* scandium oxychloride in Pmmn, at a temperature of 300 K: r²SCAN+rVV10 100 × F$_{cubic}$/F$_{harmonic}$ at classical thermal displacements 15, percentage contribution of four-phonon processes to the scattering of heat-carrying phonons 24, coherences' conductivity κ$_C$ as a percentage of total lattice thermal conductivity 2
* half-Heusler TiNiGe in F$\bar{4}$3m, at a temperature of 300 K: r2SCAN 100 × F$_{cubic}$/F$_{harmonic}$ at classical thermal displacements 13, percentage contribution of four-phonon processes to the scattering of heat-carrying phonons 4, coherences' conductivity κ$_C$ as a percentage of total lattice thermal conductivity 0.00
* ScCrN$_2$ in R$\bar{3}$m, at a temperature of 600 K: r2SCAN 100 × F$_{cubic}$/F$_{harmonic}$ at classical thermal displacements 15, percentage contribution of four-phonon processes to the scattering of heat-carrying phonons 8, coherences' conductivity κ$_C$ as a percentage of total lattice thermal conductivity 1
* CaCoOS in P6$_3$mc, at a temperature of 600 K: r2SCAN 100 × F$_{cubic}$/F$_{harmonic}$ at classical thermal displacements 29, percentage contribution of four-phonon processes to the scattering of heat-carrying phonons 16, coherences' conductivity κ$_C$ as a percentage of total lattice thermal conductivity 4
* In2WO6 in P42/mnm, at 300 K: r2SCAN 100 × F$_{cubic}$/F$_{harmonic}$ at classical thermal displacements 15, percentage contribution of four-phonon processes to the scattering of heat-carrying phonons 6, coherences' conductivity κ$_C$ as a percentage of total lattice thermal conductivity 4
* AgIn$_4$AlSe$_8$ in P$\bar{4}$2m, at a temperature of 600 K: r²SCAN+rVV10 100 × F$_{cubic}$/F$_{harmonic}$ at classical thermal displacements 28, percentage contribution of four-phonon processes to the scattering of heat-carrying phonons 37, coherences' conductivity κ$_C$ as a percentage of total lattice thermal conductivity 20
* Sr3ZnCoO6 in C2/c, at 300 K: r²SCAN+U 100 × F$_{cubic}$/F$_{harmonic}$ at classical thermal displacements 14, percentage contribution of four-phonon processes to the scattering of heat-carrying phonons 7, coherences' conductivity κ$_C$ as a percentage of total lattice thermal conductivity 14
* LaScTe$_3$ in Pnma, at a temperature of 600 K: r²SCAN+rVV10 100 × F$_{cubic}$/F$_{harmonic}$ at classical thermal displacements 27, percentage contribution of four-phonon processes to the scattering of heat-carrying phonons 22, coherences' conductivity κ$_C$ as a percentage of total lattice thermal conductivity 33
* La$_4$Ga$_6$O$_{15}$ in Ima2, at a temperature of 300 K: r2SCAN 100 × F$_{cubic}$/F$_{harmonic}$ at classical thermal displacements 16, percentage contribution of four-phonon processes to the scattering of heat-carrying phonons 32, coherences' conductivity κ$_C$ as a percentage of total lattice thermal conductivity 57
* KMnP in P4/nmm, at a temperature of 300 K: r2SCAN 100 × F$_{cubic}$/F$_{harmonic}$ at classical thermal displacements 21, percentage contribution of four-phonon processes to the scattering of heat-carrying phonons 7, coherences' conductivity κ$_C$ as a percentage of total lattice thermal conductivity 1
* samarium arsenate in I4$_1$/a, at a temperature of 300 K: r2SCAN 100 × F$_{cubic}$/F$_{harmonic}$ at classical thermal displacements 14, percentage contribution of four-phonon processes to the scattering of heat-carrying phonons 3, coherences' conductivity κ$_C$ as a percentage of total lattice thermal conductivity 2
* erbium oxyfluoride in R$\bar{3}$m, at a temperature of 300 K: r2SCAN 100 × F$_{cubic}$/F$_{harmonic}$ at classical thermal displacements 15, percentage contribution of four-phonon processes to the scattering of heat-carrying phonons 5, coherences' conductivity κ$_C$ as a percentage of total lattice thermal conductivity 5
* ilmenite-type lithium metaarsenate in R$\bar{3}$, at a temperature of 600 K: r2SCAN 100 × F$_{cubic}$/F$_{harmonic}$ at classical thermal displacements 16, percentage contribution of four-phonon processes to the scattering of heat-carrying phonons 12, coherences' conductivity κ$_C$ as a percentage of total lattice thermal conductivity 8
* Ca3Mn2Ge3O12 in I41/a, at 300 K: r²SCAN+U 100 × F$_{cubic}$/F$_{harmonic}$ at classical thermal displacements 16, percentage contribution of four-phonon processes to the scattering of heat-carrying phonons 4, coherences' conductivity κ$_C$ as a percentage of total lattice thermal conductivity 30
* Al$_2$GeO$_4$ in Ama2, at a temperature of 600 K: r2SCAN 100 × F$_{cubic}$/F$_{harmonic}$ at classical thermal displacements 21, percentage contribution of four-phonon processes to the scattering of heat-carrying phonons 20, coherences' conductivity κ$_C$ as a percentage of total lattice thermal conductivity 9
* NaBa$_2$AgO$_4$ in P4/mmm, at a temperature of 300 K: r2SCAN 100 × F$_{cubic}$/F$_{harmonic}$ at classical thermal displacements 18, percentage contribution of four-phonon processes to the scattering of heat-carrying phonons 8, coherences' conductivity κ$_C$ as a percentage of total lattice thermal conductivity 5
* Ba$_3$CoSb$_2$O$_9$ in P$\bar{3}$m1, at a temperature of 300 K: r²SCAN+U 100 × F$_{cubic}$/F$_{harmonic}$ at classical thermal displacements 16, percentage contribution of four-phonon processes to the scattering of heat-carrying phonons 8, coherences' conductivity κ$_C$ as a percentage of total lattice thermal conductivity 9
* monoclinic germanium arsenide, at a temperature of 600 K: r²SCAN+rVV10 100 × F$_{cubic}$/F$_{harmonic}$ at classical thermal displacements 21, percentage contribution of four-phonon processes to the scattering of heat-carrying phonons 13, coherences' conductivity κ$_C$ as a percentage of total lattice thermal conductivity 1
* BaZnOSe in Cmcm, at a temperature of 300 K: r2SCAN 100 × F$_{cubic}$/F$_{harmonic}$ at classical thermal displacements 22, percentage contribution of four-phonon processes to the scattering of heat-carrying phonons 19, coherences' conductivity κ$_C$ as a percentage of total lattice thermal conductivity 10
* Y$_4$Zr$_3$O$_{12}$ in P$\bar{1}$, at a temperature of 300 K: r2SCAN 100 × F$_{cubic}$/F$_{harmonic}$ at classical thermal displacements 13, percentage contribution of four-phonon processes to the scattering of heat-carrying phonons 3, coherences' conductivity κ$_C$ as a percentage of total lattice thermal conductivity 9
* Ba$_2$La$_4$CuPtO$_{10}$ in Cmmm, at a temperature of 600 K: r2SCAN 100 × F$_{cubic}$/F$_{harmonic}$ at classical thermal displacements 22, percentage contribution of four-phonon processes to the scattering of heat-carrying phonons 18, coherences' conductivity κ$_C$ as a percentage of total lattice thermal conductivity 40
* manganese fluorosilicate in R$\bar{3}$, at a temperature of 300 K: r²SCAN+U 100 × F$_{cubic}$/F$_{harmonic}$ at classical thermal displacements 15, percentage contribution of four-phonon processes to the scattering of heat-carrying phonons 24, coherences' conductivity κ$_C$ as a percentage of total lattice thermal conductivity 8
* BaYAgS$_3$ in Cmcm, at a temperature of 300 K: r2SCAN 100 × F$_{cubic}$/F$_{harmonic}$ at classical thermal displacements 21, percentage contribution of four-phonon processes to the scattering of heat-carrying phonons 13, coherences' conductivity κ$_C$ as a percentage of total lattice thermal conductivity 6
* Ca$_6$Se$_5$ in C2/m, at a temperature of 600 K: r²SCAN+rVV10 100 × F$_{cubic}$/F$_{harmonic}$ at classical thermal displacements 27, percentage contribution of four-phonon processes to the scattering of heat-carrying phonons 13
* CsScGeS₃ in No. 11, 300 K: r²SCAN+rVV10 100 × F$_{cubic}$/F$_{harmonic}$ at classical thermal displacements 20, percentage contribution of four-phonon processes to the scattering of heat-carrying phonons 8, coherences' conductivity κ$_C$ as a percentage of total lattice thermal conductivity 9
* stannite Ag$_2$CdSnS$_4$, at a temperature of 300 K: r²SCAN+rVV10 100 × F$_{cubic}$/F$_{harmonic}$ at classical thermal displacements 23, percentage contribution of four-phonon processes to the scattering of heat-carrying phonons 42, coherences' conductivity κ$_C$ as a percentage of total lattice thermal conductivity 26
* AgCuPO4 in I-4, at 300 K: r2SCAN 100 × F$_{cubic}$/F$_{harmonic}$ at classical thermal displacements 15, percentage contribution of four-phonon processes to the scattering of heat-carrying phonons 21, coherences' conductivity κ$_C$ as a percentage of total lattice thermal conductivity 10
* HfZr2Pd4Sb4 in I-42m, at 600 K: r2SCAN 100 × F$_{cubic}$/F$_{harmonic}$ at classical thermal displacements 21, percentage contribution of four-phonon processes to the scattering of heat-carrying phonons 6, coherences' conductivity κ$_C$ as a percentage of total lattice thermal conductivity 4
* C15 TiCr$_2$, at a temperature of 600 K: r2SCAN 100 × F$_{cubic}$/F$_{harmonic}$ at classical thermal displacements 10, percentage contribution of four-phonon processes to the scattering of heat-carrying phonons 14, coherences' conductivity κ$_C$ as a percentage of total lattice thermal conductivity 1
* ZnBeO$_2$ in I$\bar{4}$2d, at a temperature of 600 K: r2SCAN 100 × F$_{cubic}$/F$_{harmonic}$ at classical thermal displacements 22, percentage contribution of four-phonon processes to the scattering of heat-carrying phonons 9, coherences' conductivity κ$_C$ as a percentage of total lattice thermal conductivity 5
* silver tellurate in C2/m, at a temperature of 300 K: r2SCAN 100 × F$_{cubic}$/F$_{harmonic}$ at classical thermal displacements 17, percentage contribution of four-phonon processes to the scattering of heat-carrying phonons 15, coherences' conductivity κ$_C$ as a percentage of total lattice thermal conductivity 5
* Lu$_2$TiO$_5$ in Pnma, at a temperature of 600 K: r2SCAN 100 × F$_{cubic}$/F$_{harmonic}$ at classical thermal displacements 20, percentage contribution of four-phonon processes to the scattering of heat-carrying phonons 7, coherences' conductivity κ$_C$ as a percentage of total lattice thermal conductivity 21